## monoclinic Rb3HClF (space group P21/m)
r2SCAN+rVV10 results
electron mass (normal to the ab plane): 0.54 m_e
electron mass (along b): 0.57 m_e
electron mass (along a): 0.81 m_e